{"formula": "Cd2AuRh", "sg": "No. 225", "xc": "DFT-r2SCAN", "cell volume (16 atoms) [Å³]": 277.4, "volume per atom [Å³]": 17.34}
{"formula": "PbBa2Ge", "sg": "No. 5", "xc": "DFT-PBEsol", "cell volume (Z = 2) [Å³]": 287.9}
{"formula": "SnCs2Cl4", "sg": "No. 41", "xc": "r²SCAN+rVV10", "cell volume (28 atoms) [Å³]": 1037}
{"formula": "Au3Na2KAs2", "sg": "No. 166", "xc": "DFT-PBEsol", "cell volume (hexagonal axes, Z = 3) [Å³]": 561.6}
{"formula": "Heusler InNi2Sc", "xc": "DFT-r2SCAN", "cell volume (Z = 4) [Å³]": 240.8}
{"formula": "Ti2Ac2O7", "sg": "No. 227", "xc": "DFT-r2SCAN", "cell volume (88 atoms) [Å³]": 1202}
{"formula": "HfV2Ru5B2", "sg": "P4/mbm", "xc": "DFT-r2SCAN", "cell volume [Å³]": 257.6, "number of atoms in the cell": 20}
{"formula": "SnPbCd", "sg": "No. 69", "xc": "DFT-r2SCAN", "cell volume (24 atoms) [Å³]": 659.4, "volume per atom [Å³]": 27.47}